DFT results

Formula, Space group, Case, Functional, Remark, E_surf [J/m2]
α-Mg2V2O7 (10-1) surface, -, "terminated by O over O, O and MgV", r²SCAN, -, 0.70
CsMgI3 (20-21) surface, P63/mmc, -, r2SCAN+rVV10, -, 0.21
SrIn2P2 (10-10) surface, P63/mmc, -, r2SCAN+rVV10, -, 0.84
Hf2MnIr (311) surface, Fm-3m, spin-restricted, r²SCAN, -, 2.71
NbW3 (103) surface, Immm, -, r²SCAN, -, 3.57
HfNbMoN3 (21-31) surface, R3, -, r²SCAN, -, 2.88
BiMnO(AsO4), P-1, "(010) facet, terminated by half a plane of O over half a plane of Bi, half a plane of Bi, half a plane of O and O", r2SCAN+U, -, 0.63
orthorhombic Y2TiO5 (001) surface, Pnma, terminated by O over Y, r²SCAN, -, 1.40
Th3InC2 (10-11) surface, P63/mmc, -, r²SCAN, -, 1.17
Sc4ZrAg, P4/mmm, "(110) surface, 9.0 Å film", SG4, doubtful: it includes the strain energy of another functional's geometry, 1.27
CuGa5O8 (100) surface, F-43m, -, r2SCAN+rVV10, -, 1.03
Na2GaAlSn4, P21, (130) surface, r²SCAN, may be polar, 0.60
LiSbO3 (012) surface, Pnna, -, r²SCAN, -, 1.29
Ti3Ru3AsP2 (10-11) surface, P-62m, -, r2SCAN+rVV10, -, 2.07
Ag8In (301) surface, I4/mmm, -, r²SCAN, -, 0.87
SrBi3 (100) surface, Pm-3m, -, GGA-PBEsol, -, 0.56